DFT results

orthorhombic YAuGeTe3 (space group #63) was studied in r2SCAN+rVV10, where its electronic density of states at the Fermi level N(EF) equals 0.12 per eV per atom.
cubic Mg4Si6O6N6Te (space group #215) was studied in r²SCAN, where its V/N equals 13.7 Å^3/atom.
Within HSE06 + spin-orbit coupling, ZnIn3AsTe4 (space group P1) is found to have an undoped electrical conductivity over relaxation time at 600 K of 2.5e-05 ×10¹⁸ per Ω m s and an undoped electrical conductivity over relaxation time at 900 K of 0.0023 ×10¹⁸ per Ω m s.
Within r2SCAN+rVV10, monoclinic Ta2WSe6 (space group #12) is found to have an unscreened intraband plasma energy of 1.71 eV, a minimum unscreened plasma energy over polarizations of 0.90 eV, a lowest plasmon frequency of 21.16 eV, a total solar absorptance of an opaque surface of 63 %, a visible light transmission (VLT) through a 10 nm film of 35 % and a spectral extent of optical hyperbolicity of 0.00 eV.
Within r2SCAN+rVV10 with HSE06 band edges, Fm-3m K2S(110) on Fm-3m PbS(110) is found to have a valence band step from PbS to K2S of -1.47 eV and a conduction band step from PbS to K2S of 1.44 eV.
Sc5P4S (space group I4/m) was studied in r²SCAN (remark: metallic, and in good metals electrons carry most of the heat), where its Wiedemann–Franz electronic thermal conductivity at 300 K equals 52 W/(m·K), its ratio of bulk to shear moduli (K/G) equals 1.40, its compressional wave velocity equals 7.71 km s⁻¹, its transverse sound velocity equals 4.66 km s⁻¹, its Debye sound velocity vD equals 5.15 km s⁻¹, its θD equals 579 K and its minimum lattice thermal conductivity κ_min equals 1.4 W/(m·K).
Within r2SCAN+rVV10, tetragonal Hg2GeSe4 (space group #82) is found to have a vibrational Helmholtz energy A_vib at 50 K of 22 meV atom⁻¹, a vibrational Helmholtz energy A_vib at 100 K of 14 meV atom⁻¹, a vibrational Helmholtz energy A_vib at 200 K of -14 meV atom⁻¹, a vibrational Helmholtz energy A_vib at 298 K of -54 meV atom⁻¹, a vibrational Helmholtz energy A_vib at 600 K of -219 meV atom⁻¹ and a vibrational Helmholtz energy A_vib at 1000 K of -498 meV atom⁻¹.
Within r²SCAN, tetragonal YPt5Al2 (space group #139) is found to have an Y-projected mean phonon frequency of 171 cm^-1, a Pt-projected mean phonon frequency of 105 cm^-1 and an Al-projected mean phonon frequency of 304 cm^-1.